Calculated properties

| crystal | space group | theory | remark | κph anisotropy ratio (max/min, 300 K, HSE06-BTE) | smallest principal value of the HSE06 BTE lattice thermal conductivity tensor at room temperature [W/mK] | average lattice thermal conductivity at room temperature (HSE06) [W/mK] |
|---|---|---|---|---|---|---|
| C2Co3O10Se2 | C2/m | Boltzmann equation in the hybrid HSE06 | without scattering by spins | 2.32 | 1.81 | 2.99 |
| In2OY4 | P2_1/m | Boltzmann equation in the hybrid HSE06 | without scattering by electrons; metallic, and in good metals electrons carry most of the heat; the lattice part leaves out scattering by electrons, so may be too high | 1.40 | 1.90 | 2.21 |